r2SCAN+rVV10 predicts that C₁₀H₁₀CdCl₄N₂ (#15) has a ∂Eg/∂p of 23.8 meV/GPa, a theoretical dE_g/d ln V of -0.56 eV, a theoretical change in the smallest direct energy gap per unit volumetric strain of -0.63 eV and an incompressibility K of 23.6 GPa.
r2SCAN+rVV10 predicts that Cu₂CdSnTe₃Se (#8) (T = 300 K) has a median free path ℓ of the phonons that carry heat of 100 nm, a median heat-carrier speed of 1.8 km s⁻¹ and a τ_median of heat-conducting phonons of 54 ps.
r2SCAN+rVV10 gives CsMn₄S₈ (#166) a zz component of the Cs electric-field-gradient tensor in its principal axis system of -11.0 ×10²¹ V/m², a quadrupole asymmetry parameter for cesium of 0.00, an unsigned quadrupole coupling constant (QCC) of Cs of 0.916 MHz and a highest ν_NQR(Cs) of 0.196 MHz.
r2SCAN+rVV10 with HSE06 band edges predicts that interstitial As in In2AsP (P-4m2) (in the growth that favours it most) has a formation energy at the VBM for charge state +1 of 2.14 eV, a formation energy at the VBM for charge state 0 of 2.88 eV and a formation energy at the VBM for charge state -1 of 3.86 eV.
r2SCAN+U predicts that NaBiNiO₄ (#74) has an energy above the convex hull of 24 meV atom⁻¹, a density ρ of 6.38 g/cm3 and a ΔEf with SOC of -1.239 eV/atom.
r2SCAN gives MgSn (Amm2) an absorption cross section per unit volume of a small sphere in water from 400 to 700 nm of 9.2 μm²/μm³ and an absorption cross section per unit volume of a small sphere in water from 700 to 1350 nm of 1.7 μm²/μm³.
r2SCAN predicts that LaVOS₂ (#12) has a Néel transition temperature of 56 K, a MFA critical temperature Tc of 125 K, a Curie–Weiss θ of 125 K and a magnon bandwidth W of 60 meV.
r2SCAN gives SrPdAuZn (#160) a number of electrons in occupied 4d states per Pd atom of 9.7, a palladium 4d band centre (filled states only, Fermi level at zero) of -2.74 eV, a number of electrons in occupied 5d states per Au atom of 9.8, a gold 5d band centre (filled states only, Fermi level at zero) of -4.78 eV, a number of electrons in occupied 3d states per Zn atom of 10 and a zinc 3d band centre (filled states only, Fermi level at zero) of -7.40 eV.
HSE06 gives antiperovskite Yb₃PbO a theoretical VBM–CBM gap of 0.00 eV.
rVV10 gives Tl₂O (#166) a theoretical lowest direct bandgap of 0.43 eV.
r2SCAN+rVV10 predicts that CaAl₄Te₇ (#31) has an elastic constant C11 of 39.4 GPa, an elastic constant C12 of 12.4 GPa, an elastic constant C13 of 7.1 GPa, an elastic constant C22 of 44.8 GPa, an elastic constant C23 of 2.2 GPa and an elastic constant C33 of 43.6 GPa.
HSE06 + SOC gives GaAs/AlAs on AlP(110) a conduction band offset of AlAs with respect to GaAs of -0.411 eV, a valence band offset of GaAs with respect to AlAs of 0.569 eV, a theoretical band gap Eg of GaAs of 1.24 eV and a theoretical band gap Eg of AlAs of 1.39 eV. When the interface of GaAs with AlAs is measured, the conduction band offset is 0.29 eV (AlAs's edge is the higher, 300 K) and the valence band offset is 0.45 eV (in size, film, (100) face, grown by MBE).
r2SCAN+rVV10 predicts that NpOCl (#166) has a number of electrons in occupied 6d states per Np atom of 1.3, a normalized first moment of the occupied Np 6d projected density of states about the VBM of -5.23 eV, a number of electrons in occupied 5f states per Np atom of 4.2, a normalized first moment of the occupied Np 5f projected density of states about the VBM of -0.35 eV, a number of electrons in occupied 2p states per O atom of 4.7 and a normalized first moment of the occupied O 2p projected density of states about the VBM of -4.93 eV.
r2SCAN gives the 193Ir Mössbauer parameters of Mg₈Ir₂Au (#12) a δ(Ir) relative to metallic Ir of 0.73 mm/s.
r2SCAN+rVV10 gives La₄RuSeS₂ (#10) an orbital-resolved DOS at EF for La 5d (eV⁻¹ per La atom) of 0.99, an orbital-resolved DOS at EF for La 4f (eV⁻¹ per La atom) of 0.11, an orbital-resolved DOS at EF for Ru 4d (eV⁻¹ per Ru atom) of 0.37, an orbital-resolved DOS at EF for Se 4p (eV⁻¹ per Se atom) of 0.070 and an orbital-resolved DOS at EF for S 3p (eV⁻¹ per S atom) of 0.067.
r2SCAN predicts that Ba₄SrF₁₀ (#87) (T = 300 K) has a κ_lat (a axis) of 4.5 W m⁻¹ K⁻¹, a lattice thermal conductivity κl in the b direction of 4.5 W m⁻¹ K⁻¹ and a LTC along the c-axis of 4.7 W m⁻¹ K⁻¹.